Computed values

* rhombohedral Zn8O14B3H3 in R32: r2SCANh net magnetic moment 0.00 μB/formula unit
* LiAlB2 in R3m: DFT (r2SCAN) magnetic moment per formula unit 0.00 μB
* tetragonal Rh2Sc2H in P4/mmm: DFT (r2SCAN) net moment per formula unit 0.00 μB
* tetragonal Mn2LaNF4 in I4_1/a: r2SCAN+U magnetic moment 0.00 μB/formula unit
* trigonal Co2K14O9 in P-3: PBE+U (remark: another spin order may be lower) magnetic moment 6.0 μB/formula unit
* MgCoC4N4Se4 in I-4: HISS (remark: another spin order may be lower) total spin moment 3.00 μB per formula unit
* monoclinic Ti3HfSr4O11 in Pm: DFT (r2SCAN) (remark: another spin order may be lower) magnetic moment per formula unit 1.93 μB
* cubic Rh3GdB in Pm-3m: DFT (PBEsol) magnetic moment 7.00 μB/formula unit